| Compound | Space group | Theory | Result |
|---|---|---|---|
| tantalum pentoxide | C2/m | PBE+U | cell volume (Z = 2) 197.8 Å³; volume per atom 14.13 Å³ |
| MgAgZn2Se4 | Ama2 | SevenNet-l3i5 (machine-learned potential) | cell volume V 808.3 Å³; number of atoms in the cell 32 |
| TaMoW8 | P-1 | EAM (force field) | volume of the unit cell (Z = 1) 160.3 Å³ |
| GaAl3As2Bi2 | P3m1 | r²SCAN | unit cell volume 218.5 Å³; number of formula units Z 1 |
| MgNi4O5 | P4/mmm | PBE+U | unit-cell volume 188.6 Å³; number of formula units Z 2; volume per atom 9.430 Å³ |
| CuZn2O3 | Pm | r²SCAN | unit cell volume (24 atoms) 273.8 Å³; volume per atom 11.41 Å³ |
| Ba4Sn9Bi3 | R3m | r2SCAN+rVV10 | unit cell volume (hexagonal axes) 1549 Å³; number of atoms in the cell 48 |
| Tl5CeSe4 | C2/m | r2SCAN+rVV10 | conventional cell volume (Z = 2) 623.2 Å³; volume per atom 31.16 Å³ |
| Mg3Cd | Pm-3m | RPBE | conventional cell volume 90.89 Å³; number of formula units Z 1; volume per atom 22.72 Å³ |
| CsKAsF6 | P3m1 | PBEsol | unit cell volume 163.9 Å³; number of atoms in the cell 9 |
| TiC30Sb3Te6 | P3 | r²SCAN | volume of the unit cell 616.8 Å³; number of atoms in the cell 40 |
| CaSnS2 | P4/mmm | vdW-DF2 | unit cell volume (4 atoms) 103.9 Å³; volume per atom 25.98 Å³ |